Simulation summary

At the CHGNet 0.3.0 (machine-learned potential) level, the ytterbium iron oxide YbFe₂O₄ (R3̄m) shows a unit-cell volume (hexagonal axes) of 268.3 Å³ and a number of formula units Z of 3.